Q: What does r2SCAN meta-GGA give for the (0001) facet of hexagonal Al12Ta [P63/m] (remark: on (0001), next to Al and Ta)?
A: The barrier to splitting gaseous N2 in r2SCAN is 0.44 eV and the energy of N2's fragments side by side in r2SCAN is -2.70 eV.